Simulation summary

1. RhScZnO₄ (Imma): r²SCAN bulk modulus 180 GPa
2. CoY₄Te (Pnma): r²SCAN maximum local spin magnetic moment μ_spin within a sphere 1.30 μB, energy of the most stable non-altermagnetic spin configuration with respect to the most stable altermagnetic one -46 meV per magnetic atom
3. PtS₂ (R3̄m), free-standing 2D crystal, number of layers: 1: r²SCAN+D3(BJ) cleaving energy 0.40 J/m^2
4. IrInSr₂O₆ double perovskite: HSE calculated E_g (direct) 1.51 eV
5. Zn₅TaZr₆ (Immm): r²SCAN mean interband ε″ (800–2500 nm) 30
6. AuNi₃ (P6₃/mmc): HSE calculated bandgap energy 0.00 eV
7. Sn₄K₂SeS₇ (P1), (010) plane strained biaxially by +3%, remaining dimensions unchanged: r²SCAN electron band mass 0.73 m_0
8. AlNi₅Si₂ (Pbam): r²SCAN calculated bandgap energy 0.00 eV
9. Ta₉Ni₂S₆ (P6̄2m): r²SCAN elastic constant C11 213 GPa, elastic constant C12 103 GPa, elastic constant C13 93.7 GPa, elastic constant C33 265 GPa, elastic constant C44 73.7 GPa
10. rhombohedral KSmS₂(101̄1) contacted by orthorhombic Nb₂C(100): r²SCAN+rVV10 with HSE06 band edges (remark: this method failed a lab check: a barrier's change between two metals on one substrate; 4f levels left out) n-SBH 0.43 eV, p-SBH 2.66 eV
11. Ga₃Zn₃Pd₂Rh (P6̄2m): r²SCAN enthalpy of formation -0.42 eV atom⁻¹
12. Al₂O₃ (R3̄c), silver hopping between interstitial positions, corundum, q = +1: HSE migration barrier in the (0 0 1) plane 1.54 eV
13. WBa₂O₃F₄ (Cc): r²SCAN W–O nearest-neighbor distance 1.75 Å, W–F nearest-neighbor distance 2.06 Å, Ba–F nearest-neighbor distance 2.61 Å
14. Au₄Pt₄Rh (I4/mmm): r²SCAN atomic volume 16.1 Å³ per atom
15. LiP (P2₁/c), negative charge carriers (e⁻): r²SCAN with spin–orbit coupling (remark: The undoped crystal's own electrons and holes change the coefficient by 10 μV/K or more up to 10¹⁸ per cm³ at 900 K, and the second set's often at heavier doping and lower temperature too. Those values hang on the gap, and on giving electrons and holes the same relaxation time. r2SCAN usually makes a gap too narrow. HSE06 gives these bands a gap of 1.49 eV) maximum PF/τ at room temperature with a Seebeck coefficient of at least 100 μV/K in magnitude 3.7 ×10¹⁰ W/(m K² s), maximum PF/τ at 600 K with a Seebeck coefficient of at least 100 μV/K in magnitude 21 ×10¹⁰ W/(m K² s)
16. RuCuLa₂O₆ (C2/m): HSE calculated E_g (direct) 1.62 eV
17. Cr₃TeSe₂ (Cmcm), double counting: following, bands: pbesol, kelvin: 600: PBEsol+DMFT at 600 K DMFT magnetic-ion character of the band-edge states (lesser of the two edge values, 0 if there is no gap or a broad band defines it) 0.00 %
18. Nb₈Ta (I4/mmm): r²SCAN average Bader charge of Ta -0.15 e, average Bader charge of Nb 0.02 e
19. WV₃ (Pm3̄n), (100) facet: r²SCAN surface energy γ 2.90 J/m^2
20. SrAl12O19 (P63/mmc): r²SCAN magnetization M 0.00 μB/atom
21. PbNa₂I₄ (Cmmm), substitutional thallium impurity at the lead site, in the growth regime where the defect forms most readily: r²SCAN+rVV10 with HSE06 band edges E_form at the VBM (q = +1) 0.87 eV, E_form at the VBM (q = 0) 1.19 eV, E_form at the VBM (q = -1) 2.46 eV
22. alpha-MoNiO₄: B3PW91 calculated bandgap energy 4.30 eV [experiment: optical gap 2.81 eV (powder, UV-Vis diffuse reflectance)]
23. ordered ZnTe₀.₅S₀.₅ (P4̄m2): r²SCAN ε(0) 10.0
24. zinc blende CdS, [001] axis strained uniaxially by -1%: LAK energy difference ΔE with respect to the unstrained lattice 0.197 meV atom⁻¹, σ (uniaxial, tension positive) -0.210 GPa
25. ordered Sr₀.₅Ca₀.₅O₂ (C2): r²SCAN calculated bandgap energy 3.58 eV
26. LiV₂P₃O₁₁ (C2): r²SCAN+U E_above_hull 41 meV atom⁻¹, mass per unit volume 3.19 g/cm3
27. AuCu₂La₃ (P3̄m1): r²SCAN La–Cu nearest-neighbor distance 3.07 Å, La–Au nearest-neighbor distance 3.21 Å
28. Cd2Hg3Te5 (R3m), -2% biaxial strain in the (0001) plane: r²SCAN wavenumber of the lowest-lying optical phonon at the Brillouin zone centre (negative if imaginary) 15.92 cm⁻¹
29. ZnSrSi (P6₃/mmc): HSE06 with spin–orbit coupling intrinsic Seebeck coefficient along the a axis at room temperature -7 uV/K, intrinsic Seebeck coefficient along the a axis at 600 K 2 uV/K, intrinsic Seebeck coefficient along the a axis at 900 K 11 uV/K, undoped thermopower at room temperature with ∇T along c -40 uV/K, undoped thermopower at 600 K with ∇T along c -66 uV/K, undoped thermopower at 900 K with ∇T along c -91 uV/K
30. RhPS₄ (P1̄): r²SCAN+rVV10 shifted to the HSE06 gap long-wavelength limit of the optical refractive index n_∞ 2.73, optical permittivity ε_opt 7.47, optical constant n at 589 nm 3.14, long-wavelength refractive-index anisotropy 0.722, birefringence (λ = 589 nm) 1.022, E_onset (direct absorption, α = 1/μm) 2.25 eV
31. RuCoLaBaO₆ (I4̄): mBEEF DOS near E_F (about ±0.2 eV) 0.237 states/eV per atom, degree of spin polarisation around E_F -99.51 %, maximum local spin moment 2.721 μB
32. Co₁₁TiY (Imm2): r²SCAN with spin–orbit coupling μ₀M_spin 1.26 T [experiment: Co11TiY (ThMn12 type, I4/mmm): saturation magnetisation 0.93 T (298 K, spontaneous polarisation Js)]